Simulation summary

* triclinic NaAuHPS4 [No. 1]: DFT (r2SCAN) average bond length from Na to its 2 closest atoms 2.767 Å